1. ZnPd5 in Cmmm: optB86b-vdW conventional cell volume (Z = 2) 175.7 Å³
2. Zn9AgNi2 in P4/mmm: r²SCAN unit cell volume (12 atoms) 159.7 Å³
3. GaTaHfC in R3m: r²SCAN unit-cell volume (hexagonal axes) 180.8 Å³, number of atoms in the cell 12
4. Zn3MgSTe3 in Amm2: HSE06 volume of the conventional unit cell 442.7 Å³, number of formula units Z 2, volume per atom 27.67 Å³